First-principles data

BaSr2Tl3Sn3H3 in R3 / PBEsol / min. optical phonon freq. at Γ (imag. as negative): 38.01 cm⁻¹